Computed values

SevenNet-l3i5 (machine-learned potential) predicts that TiNi4Pt (space group F-43m) has a volume of the unit cell (24 atoms) of 289.5 Å³.